Simulation summary

Formula  Space group  Theory  Magnetic moment [μB per atom]
CaMgB4O8  C2  r2SCAN  0.0
RbAg2TaS4  I-42m, #121  r2SCAN+rVV10  0.0